Computed values

Pt5Ni [P-62m] was studied in DFT-r2SCAN, where its CIE 1976 lightness equals 86, its a* (CIELAB colour) equals 1, its CIELAB b* (+ yellow, − blue) equals 5 and its CIELAB chroma C* equals 5.
Within DFT-r2SCAN, SnGaInZn [F-43m] is found to have a CIE 1976 lightness of 97, an a* (CIELAB colour) of 0.00, a CIELAB b* (+ yellow, − blue) of 0.00 and a CIELAB chroma C* of 0.00.
Within DFT-r2SCAN, Zn2Li8Ge3 [R-3c] is found to have a CIE 1976 lightness of 75, an a* (CIELAB colour) of -5, a CIELAB b* (+ yellow, − blue) of -3 and a CIELAB chroma C* of 6.
Within DFT-r2SCAN, Ag3LiCl6 [Cmmm] is found to have a CIE 1976 lightness of 44, an a* (CIELAB colour) of 9, a CIELAB b* (+ yellow, − blue) of 10 and a CIELAB chroma C* of 14.
PtMoHf6 [I4/mmm] was studied in DFT-r2SCAN, where its CIE 1976 lightness equals 77, its a* (CIELAB colour) equals 0.00, its CIELAB b* (+ yellow, − blue) equals -3 and its CIELAB chroma C* equals 3.
Within DFT-r2SCAN, Pd7Zr [Fm-3m] is found to have a CIE 1976 lightness of 82, an a* (CIELAB colour) of -6, a CIELAB b* (+ yellow, − blue) of 9 and a CIELAB chroma C* of 11.
AgAl3 [Pmmn] was studied in DFT-r2SCAN, where its CIE 1976 lightness equals 93, its a* (CIELAB colour) equals 0.00, its CIELAB b* (+ yellow, − blue) equals -1 and its CIELAB chroma C* equals 1.
Ga3AuRh4 [P4/mmm] was studied in DFT-r2SCAN, where its CIE 1976 lightness equals 78, its a* (CIELAB colour) equals 0.00, its CIELAB b* (+ yellow, − blue) equals 3 and its CIELAB chroma C* equals 3.
InNi9Ge2 [P4/mmm] was studied in DFT-r2SCAN, where its CIE 1976 lightness equals 86, its a* (CIELAB colour) equals -2, its CIELAB b* (+ yellow, − blue) equals 8 and its CIELAB chroma C* equals 9.
Within DFT-r2SCAN, LaSc3 [Imm2] is found to have a CIE 1976 lightness of 83, an a* (CIELAB colour) of -1, a CIELAB b* (+ yellow, − blue) of 0.00 and a CIELAB chroma C* of 1.
AuSr2Ge2Si [Fmmm] was studied in DFT-r2SCAN, where its CIE 1976 lightness equals 72, its a* (CIELAB colour) equals -3, its CIELAB b* (+ yellow, − blue) equals -2 and its CIELAB chroma C* equals 3.
Within DFT-r2SCAN, PtRhLa2Ge4 [Amm2] is found to have a CIE 1976 lightness of 73, an a* (CIELAB colour) of -1, a CIELAB b* (+ yellow, − blue) of 3 and a CIELAB chroma C* of 3.
SnIr2Mg2 [C2/c] was studied in DFT-r2SCAN, where its CIE 1976 lightness equals 74, its a* (CIELAB colour) equals 0.00, its CIELAB b* (+ yellow, − blue) equals 2 and its CIELAB chroma C* equals 2.
Within DFT-r2SCAN, AgPd2IrSc4 [R-3m] is found to have a CIE 1976 lightness of 75, an a* (CIELAB colour) of -6, a CIELAB b* (+ yellow, − blue) of 22 and a CIELAB chroma C* of 23.
CaCoB4 [Pbam] was studied in DFT-r2SCAN, where its CIE 1976 lightness equals 73, its a* (CIELAB colour) equals -1, its CIELAB b* (+ yellow, − blue) equals 3 and its CIELAB chroma C* equals 4.
Within DFT-r2SCAN, B27 HfB is found to have a CIE 1976 lightness of 71, an a* (CIELAB colour) of 0.00, a CIELAB b* (+ yellow, − blue) of 1 and a CIELAB chroma C* of 1.